Q: What does MACE-MPA-0 (machine-learned potential) give for BaSnZrTiO6 in P4mm?
A: The unit cell volume is 147.0 Å³ and the number of formula units Z is 1.

Task: estimate the r2SCAN result for Cu3MoO6 in P-1.
Answer: unit cell volume 234.0 Å³ and number of atoms in the cell 20

Task: estimate the SevenNet-l3i5 (machine-learned potential) result for Hf2CoNi3Si4 in C222.
Answer: cell volume 271.8 Å³, number of formula units Z 2 and volume per atom 13.59 Å³

Q: What does r2SCAN give for LaRuH5 in Immm?
A: The volume of the conventional unit cell (14 atoms) is 134.5 Å³.

Q: What does r2SCAN give for CaHfN2 in P4/nmm?
A: The volume of the unit cell (Z = 2) is 125.6 Å³.

Q: What does rVV10 give for Ga2Al2Te3S3 in Cm?
A: The volume of the conventional unit cell is 503.9 Å³ and the number of atoms in the cell is 20.

Task: estimate the PBEsol result for dizirconium carbide in P-3m1.
Answer: cell volume (Z = 1) 50.65 Å³

Task: estimate the PBE result for Zr2SnPtS8 in C2/m.
Answer: conventional cell volume 558.1 Å³ and number of atoms in the cell 24